Simulation summary

In8Cu (I4/mmm)
functional: r2SCAN meta-GGA
resistivity times mean free path along worst axis: 9.94 ×10⁻¹⁶ Ω m²

W2GaKO8 (P-3m1)
functional: r2SCAN meta-GGA
hole mass (in the ab plane): 2.6 m_e
hole mass (along c): 3.7 m_e

AlScLu2O6 (C2/m), +3% uniaxial strain along [010]
functional: GGA-PBEsol
remark: without LO-TO splitting
highest zone-center phonon frequency: 695 cm-1

KGaH3BP2O10 (C2/c)
functional: r2SCAN meta-GGA
elastic constant (C46): -4.3 GPa